Calculated properties

cubic indium oxide, C(O)–Al(In) complex by DFT-HSE06 (remark: shallow levels aren't counted) => lowest charge at which the defect is stable 2 e
Bi₂Sn₄Se₇ (C2/m, #12) by r2SCAN+rVV10 => average second-order on-site IFC of Bi atoms 65 N/m, average second-order on-site IFC of Sn atoms 53 N/m, average second-order on-site IFC of Se atoms 56 N/m
Be₂TeS (I4̄2d, #122) by DFT-r2SCAN => powder SHG coefficient 2.90 pm/V, maximum SHG coefficient d for parallel pump and harmonic polarizations 3.97 pm/V, Miller coefficient 0.021 pm/V
Ca₃AgO₄ (Pm3̄m, #221) by DFT-r2SCAN => interband contribution to ε2 at 0.5 eV 10, interband contribution to ε2 at 0.75 eV 8.1, interband contribution to ε2 at 1 eV 3.2, interband contribution to ε2 at 1.25 eV 1.2, interband contribution to ε2 at 1.5 eV 0.60, interband contribution to ε2 at 2 eV 0.26
magnesium manganite (I4₁/amd, #141), (001) facet, half a plane of Mg termination above Mn₂O₄, from the bulk band edges by r2SCAN+U => VBM depth below vacuum 5.56 eV
Ag₄PdF₇ (P1, #1) by r2SCAN shifted to the HSE06 gap => static refractive index n(0) 2.30, ion-clamped dielectric constant 5.30, RI at 589 nm 1.54, birefringence in the long-wavelength limit 0.783, 589 nm birefringence 0.660, energy at which direct absorption first reaches 1 per micrometre 1.47 eV
C₈H₈N₆NiS₂ (P2₁/c, #14) by r2SCAN+rVV10 => occupation n_1s per H atom 0.6, mean energy of the filled hydrogen 1s states measured from the valence band edge -7.48 eV, occupation n_3p per S atom 4.3, mean energy of the filled sulfur 3p states measured from the valence band edge -2.58 eV
La₁₀Ge₃P₃ (P6̄2m, #189) by DFT-r2SCAN => ΔHf -1.02 eV atom⁻¹
Li₄RhGeO₆ (C2, #5) by DFT-r2SCAN => electric field gradient Vzz at Rh -18.1 ×10²¹ V/m², rhodium electric field gradient (EFG) asymmetry parameter 0.16, electric field gradient Vzz at Ge 2.11 ×10²¹ V/m², germanium electric field gradient (EFG) asymmetry parameter 0.20, unsigned quadrupole coupling constant (QCC) of Ge 9.99 MHz, frequency of the uppermost Ge NQR line 1.66 MHz
TaFe₃ (P4/mmm, #123) by DFT-r2SCAN => ρ 11.07 g/cm3, energy relative to competing phases 59 meV per atom, atomization energy per atom 5.49 eV atom⁻¹, density of states at the Fermi energy 0.54 per eV per atom
TiSnSe₂ (R3̄m, #166) by DFT-r2SCAN => R(450 nm) 38 %, R(550 nm) 53 %, R(633 nm) 52 %, R(650 nm) 50 %
Pd₂S₃ (Pmmn, #59) by r2SCAN+rVV10 => intralayer electron effective mass 1.4 mₑ, conduction-band density-of-states effective mass 2.0 mₑ, conduction-band effective DOS at 300 K 7e+19 cm^-3, energy separation to the next conduction band 0.00 eV, hole effective mass mp* 0.42 mₑ, effective hole mass in the layer plane 0.29 mₑ